First-principles data

With r2SCAN+U, we obtain for monoclinic Sr₂MnO₄ (P2₁/c, no. 14) a Curie Weiss temperature of -0.049 K. Calculations on monoclinic Ba₂SnOF₆ (Cc, no. 9) with HSE06 hybrid DFT yield a calculated least direct gap of 6.25 eV, a calculated band gap with spin-orbit coupling of 6.13 eV and a calculated least direct gap with spin-orbit coupling of 6.25 eV. With r2SCAN meta-GGA, we obtain for trigonal KInSiF₆ (P312, no. 149) a mean Bader charge (K) of 0.90 e, a mean Bader charge (In) of 0.98 e, a mean Bader charge (Si) of 3.41 e and a mean Bader charge (F) of -0.88 e. With r2SCAN meta-GGA, we obtain for orthorhombic BaSeI (Immm, no. 71) (cell parameters taken from BaTeI) a lowest optical phonon at the zone centre (negative if imaginary) of 39.76 cm⁻¹, a mean electronic relative permittivity of 3.638 and a long-wavelength refractive index (mean over directions) of 1.907. Calculations on tetragonal MgZnSn₂As₄ (I4̄, no. 82) (+2% (100) biaxial strain, out-of-plane dimension fixed) with LC-ωPBE yield a calculated smallest direct gap of 5.176 eV, an energy relative to the unstrained cell of 9.762 meV/atom and a mean in-plane stress, positive in tension of 2.965 GPa. With r2SCAN+rVV10, we obtain for tetragonal BaPd₂InSb (P4/nmm, no. 129) an electrons per atom (filled shells, In 5p) of 2.2, a band centre from the Fermi level (filled shells, In 5p) of -2.22 eV, an electrons per atom (filled shells, Sb 5s) of 1.7, a band centre from the Fermi level (filled shells, Sb 5s) of -9.41 eV, an electrons per atom (filled shells, Sb 5p) of 3.6 and a band centre from the Fermi level (filled shells, Sb 5p) of -3.16 eV. With r2SCAN meta-GGA, we obtain for interstitial Au in amorphous Si2N2O (mean over sites, Fermi level at the valence band's top, against fcc Au) (remark: the same calculation in HSE06 failed its lab check in oxides; a learned potential made the glass) a formation energy (charge +2) of 2.15 eV, a formation energy (charge +1) of 1.53 eV, a formation energy (charge 0) of 3.20 eV and a formation energy (charge -1) of 4.69 eV. With r2SCAN+rVV10, we obtain for MgInNpCl6 (P-31c) a volume of 29.9 Å³ per atom. With r2SCAN meta-GGA, we obtain for the (1-11) surface of PbBi6O12 (P-1) (remark: perhaps lowered by a distortion) a surface energy of 0.39 J/m². With r2SCAN meta-GGA, we obtain for tetragonal Ti₂FePdBi₂ (I4̄2d, no. 122) an electrons per atom (filled shells, Ti 3d) of 2.9, a band centre from the valence band top (filled shells, Ti 3d) of -1.98 eV, an electrons per atom (filled shells, Fe 3d) of 7.0, a band centre from the valence band top (filled shells, Fe 3d) of -2.27 eV, an electrons per atom (filled shells, Pd 4d) of 9.2 and a band centre from the valence band top (filled shells, Pd 4d) of -4.38 eV. Calculations on tetragonal SrCrF₄ (I4/mcm, no. 140) with GW (G0W0 from r2SCAN) yield a calculated least direct gap of 6.13 eV, a calculated band gap with spin-orbit coupling of 5.55 eV, a distance between the two spins' valence tops of 4.61 eV, a distance between the two spins' conduction bottoms of 0.59 eV, a quasiparticle weight at valence top of 0.77 and a quasiparticle weight at conduction bottom of 0.86. With HSE06 hybrid DFT, we obtain for a complex of a magnesium-for-hafnium substitution and a gallium-for-hafnium substitution (MgHf–GaHf) in HZO (Pc, no. 7) (alloy in an ordered configuration) (remark: the host may rearrange around Ga_Hf–Mg_Hf(+2); the host may rearrange around Ga_Hf–Mg_Hf(+1)) a transition level above valence band (+2/+1) of 0.42 eV and a transition level below conduction band (+2/+1) of 5.16 eV. With r2SCAN meta-GGA, we obtain for cubic Mg₃Rh₂Si (Fd3̄m, no. 227) a field gradient Vzz (Mg) of -2.37 ×10²¹ V/m², a field gradient's asymmetry (Mg) of 0.41, a quadrupole coupling size (Mg) of 11.4 MHz, a highest NQR line (Mg) of 3.31 MHz, a field gradient Vzz (Rh) of -6.57 ×10²¹ V/m² and a field gradient's asymmetry (Rh) of 0.00. With r2SCAN shifted to the HSE06 gap, we obtain for β-potassium carbonate (C2/c, no. 15) an onset of direct absorption at 1 per μm of 7.23 eV, a calculated onset above band gap of 1.44 eV, an onset of direct absorption at 10 per μm of 8.37 eV, a direct absorption at 589 nm of 0.00 per μm and an efficiency of an ideal solar cell 0.5 μm thick by direct absorption of 0.0 %. With r2SCAN meta-GGA, we obtain for Tl2Se3O7 (P-1) an electrons per atom (filled shells, O 2p) of 4.7 and a band centre from the valence band top (filled shells, O 2p) of -2.66 eV. With r2SCAN+rVV10, we obtain for P4₂/mnm GeO₂(100) on top of P2/c ScTaO₄(110) a work of separation of 1.47 J/m², a shortest distance across of 1.87 Å and an interface dipole of 1.98 eV.